r2SCAN predicts that tetragonal Rh$_6$CrY in P4/mmm has a cell volume of 117.4 Å³ and a number of formula units Z of 1.
r2SCAN gives Ti2PtNiSi2 in Pmn21 a cell volume (Z = 2) of 167.1 Å³ and a volume per atom of 13.93 Å³.
PET-OMAD-S (machine-learned potential) predicts that rhombohedral Sn$_2$Zn$_3$CdO$_8$ in R-3m has a cell volume (hexagonal axes) of 508.4 Å³ and a number of formula units Z of 3.
PBEsol gives Mn4Rh4CoIr3Si4 in P-43m a cell volume (16 atoms) of 204.7 Å³ and a volume per atom of 12.80 Å³.